Sc3InO6 (Pc) by hybrid DFT (HSE06) (remark: doubtful: it includes the strain energy of another functional's geometry) => mixing energy relative to In₂O₃ and Sc₂O₃ in the Pbcn structure 7.856 meV/atom